[r²SCAN] monoclinic Sc6BiSb2As3 [C2/m, #12]: volume = 23.1 Å³/atom
[r2SCAN+rVV10] rhombohedral Ag3BiSe3 [R-3, #148]: mean electron mass = 0.28 m_e
[r²SCAN] tetragonal SrPdAl [P4/nmm, #129]: energy of formation = -0.65 eV/atom
[r²SCAN] monoclinic CoZr2S4 [Cm, #8]: gap slope with pressure = -3.6 meV/GPa, theoretical gap slope with log volume = 0.24 eV, theoretical least direct gap slope with log volume = 2.19 eV, log moment slope with log volume = 1.91, hydrostatic bulk modulus = 67.6 GPa
[r²SCAN] orthorhombic BaCa2Ge4 [Immm, #71]: energy of formation = -0.66 eV/atom
[optB88-vdW] tetragonal Sc5Sb4S [I4/mmm, #139], (110)-oriented surface, 11.4 Å film: work function = 4.27 eV
[r2SCAN+rVV10] BN [P63/mmc]: quadrupole coupling size (N) = 0.095 MHz, highest NQR line (N) = 0.072 MHz
[r2SCAN + SOC] monoclinic Pb2PdCl6 [P2_1/c, #14] (remark: The undoped crystal's own electrons and holes change the coefficient by 10 μV/K or more up to 10¹⁸ per cm³ at 900 K, and the second set's often at heavier doping and lower temperature too. Those values hang on the gap, and on giving electrons and holes the same relaxation time. r2SCAN usually makes a gap too narrow. HSE06 gives these bands a gap of 2.83 eV): undoped Seebeck coefficient (900 K) = 271 μV/K
[r²SCAN] Ga2Al2GeO8 [C2/m]: net moment = 0.00 μB/atom
[the Bethe-Salpeter equation (on r2SCAN's bands)] scheelite-type barium molybdate(VI), gap: HSE06: binding energy of the lowest singlet exciton by the Bethe-Salpeter equation = 2.175 eV, height of the first bright exciton above the lowest singlet = 361 meV, separation of the lowest singlet from the first that isn't dark = 165 meV, total oscillator strength of the first bright exciton = 0.35 per nm³, best-polarised oscillator strength of the first bright exciton = 1.0 per nm³, height of the lowest singlet exciton above the lowest triplet = 326.2 meV
[AM05] rhombohedral Ba2CuO2F [R-3m, #166] (remark: doubtful): hole mass (harmonic mean over directions) = 5.444 m_e
[r²SCAN] orthorhombic Ca2Zn3Ge [Pmc2_1, #26]: unscreened plasma energy of free electrons = 3.45 eV, least unscreened plasma energy over polarisations = 2.56 eV, lowest plasmon = 12.81 eV, sunlight absorbed by an opaque piece = 45 %, daylight through a 10 nm film = 19 %, width of hyperbolic range = 0.00 eV